{"formula": "Hf₂HgI₂Br₂", "sg": "C2/m, monoclinic", "xc": "hybrid DFT (HSE06)", "remark": "doubtful: it relaxed to a cell whose proportions differ from the given one's by over 8%", "unit-cell volume [Å³]": 501.9, "number of atoms in the cell": 14}
{"formula": "Hf2Ta2C3Se2", "sg": "P-3m1", "xc": "r²SCAN+rVV10", "unit-cell volume (9 atoms) [Å³]": 136.2}
{"formula": "ReRuIr₂", "sg": "Cmcm, orthorhombic", "xc": "DFT (r2SCAN)", "unit-cell volume (Z = 4) [Å³]": 224.8, "volume per atom [Å³]": 14.05}
{"formula": "Ta₂V₂CN", "sg": "Imm2, orthorhombic", "xc": "DFT-PBEsol", "unit-cell volume [Å³]": 147.3, "number of formula units Z": 2}
{"formula": "Hf4VCN4", "sg": "R3m", "xc": "DFT-PBE", "unit-cell volume (hexagonal axes, Z = 3) [Å³]": 338.7, "volume per atom [Å³]": 11.29}
{"formula": "ScInAl₂O₆", "sg": "Imm2, orthorhombic", "xc": "vdW-DF", "unit-cell volume (Z = 2) [Å³]": 207.0}
{"formula": "LuTh₃C₄", "sg": "Cm, monoclinic", "xc": "DFT (r2SCAN)", "unit-cell volume (16 atoms) [Å³]": 311.4}
{"formula": "YRhAgIn", "sg": "F-43m", "xc": "DFT (r2SCAN)", "unit-cell volume (16 atoms) [Å³]": 312.6}
{"formula": "antimony(III) oxide fluoride (SbOF)", "sg": "P2₁/c, monoclinic", "xc": "r²SCAN+rVV10", "unit-cell volume [Å³]": 182.4, "number of atoms in the cell": 12}
{"formula": "NaBaSb", "sg": "P-62m, hexagonal", "xc": "r²SCAN+rVV10", "unit-cell volume [Å³]": 314.2, "number of atoms in the cell": 9}
{"formula": "ZrCoSi₂", "sg": "Pmn2₁, orthorhombic", "xc": "DFT-PBEsol", "unit-cell volume (Z = 2) [Å³]": 111.2}
{"formula": "InGaAsSb", "sg": "Pmm2, orthorhombic", "xc": "DFT-PBE", "unit-cell volume [Å³]": 118.8, "number of formula units Z": 1, "volume per atom [Å³]": 29.71}